Calculated properties

BaPd4F12 (Im-3m) by r²SCAN => magnetic moment 0.00 μB/formula unit
NaMn2CuAs2 (P4/nmm) by r²SCAN => magnetic moment 0.00 μB/formula unit
Yb3GaC (Pm-3m) by r²SCAN => magnetic moment 2.26 μB/formula unit
GdPdBi (P4/nmm) by GGA-PBEsol (remark: another spin order may be lower) => magnetic moment 7.29 μB/formula unit